Computed values

Crystal  Space group  Functional  Main component Vzz of the EFG tensor at Cs [×10²¹ V/m²]  Asymmetry parameter η of the Cs EFG tensor  Magnitude of e²qQ/h at the Cs site [MHz]  Highest-frequency Cs NQR line [MHz]  Main component Vzz of the EFG tensor at Cu [×10²¹ V/m²]  Asymmetry parameter η of the Cu EFG tensor
CrCu2Cs2Te4  C2/m  r²SCAN+rVV10  -8.64  0.21  0.717  0.153  2.65  0.90